r²SCAN gives the 155Gd Mössbauer spectrum of tetragonal Gd₅In₃O (I4/mcm) a mean isomer shift against a source in SmPd3 of 0.38 mm/s.